Computed values

Within GGA-PBE, Zn₄Se₃S in P4̄3m is found to have a unit cell volume of 183.2 Å³ and a number of formula units Z of 1.
Within MACE-MPA-0 (machine-learned potential), Al5NP4 in R3m is found to have a unit cell volume (hexagonal axes, 30 atoms) of 559.4 Å³.
Within r²SCAN, GeNb₆O₁₆ in C2/c is found to have a unit cell volume of 1132 Å³ and a number of atoms in the cell of 92.
Within MACE-MPA-0 (machine-learned potential), Bi in Im3̄m is found to have a unit cell volume of 62.77 Å³ and a number of atoms in the cell of 2.
Sr₄AlGaTa₂O₁₂ in P4/m was studied in SevenNet-l3i5 (machine-learned potential), where its unit cell volume equals 250.2 Å³ and its number of formula units Z equals 1.
K₂MnF₅ in P4/mmm was studied in r²SCAN (remark: not the ground state), where its unit cell volume (8 atoms) equals 135.5 Å³.
Nb₅O₁₁ in P4̄m2 was studied in r²SCAN, where its unit cell volume equals 216.8 Å³ and its number of formula units Z equals 1.
BaNiIn₂ in Cmcm was studied in r²SCAN, where its unit cell volume (Z = 4) equals 414.9 Å³ and its volume per atom equals 25.93 Å³.
Mg₃WO₆ in Ia3̄ was studied in r²SCAN, where its unit cell volume equals 860.0 Å³ and its number of formula units Z equals 8.
Within PET-OMat-S (machine-learned potential), La2Se3 in R-3c is found to have a unit cell volume (hexagonal axes, 30 atoms) of 1015 Å³.
SrMgAl₄ in P6/mmm was studied in vdW-DF-cx, where its unit cell volume equals 133.9 Å³ and its number of atoms in the cell equals 6.
ZrTaSiBO₈ in I4̄m2 was studied in r²SCAN, where its unit cell volume (Z = 2) equals 236.9 Å³.
Within HISS, HfGeSe in P4/nmm is found to have a unit cell volume (Z = 2) of 111.4 Å³.
AuCu₇In₄ in P3̄m1 was studied in r²SCAN, where its unit cell volume (Z = 1) equals 184.7 Å³.
Within GGA-PBEsol, HfTiV2O8 in Cm is found to have a unit cell volume of 292.6 Å³, a number of atoms in the cell of 24 and a volume per atom of 12.19 Å³.
Within r²SCAN+rVV10, C₁₆H₁₂Cl₄N₂O₂ in C2/c is found to have a unit cell volume (144 atoms) of 1558 Å³.
Cd₃TeS₂ in C2 was studied in PET-OMat-S (machine-learned potential), where its unit cell volume equals 621.3 Å³ and its number of formula units Z equals 4.
Within SevenNet-0 (machine-learned potential), TiGeSb in P4/nmm is found to have a unit cell volume of 114.4 Å³ and a number of atoms in the cell of 6.
Within AM05, K₄NaLiB₂P₄ in Cm is found to have a unit cell volume of 621.5 Å³ and a number of formula units Z of 2.
Within WC, Zr2PdNi in P4/mmm is found to have a unit cell volume (Z = 1) of 68.16 Å³ and a volume per atom of 17.04 Å³.
Within GGA-PBEsol, HfGe₂SiO₈ in C2/m is found to have a unit cell volume of 232.5 Å³ and a number of atoms in the cell of 24.
Within DFT-LDA, MgB₂SiN₄ in I4̄2m is found to have a unit cell volume (Z = 2) of 126.7 Å³ and a volume per atom of 7.918 Å³.
Within GGA-PBEsol, AlInGa₂P₃As in Ima2 is found to have a unit cell volume of 705.5 Å³, a number of atoms in the cell of 32 and a volume per atom of 22.05 Å³.
Within PET-OMat-S+D3(BJ) (machine-learned potential), monoclinic InGaO3 in C2/m is found to have a unit cell volume (Z = 4) of 252.5 Å³.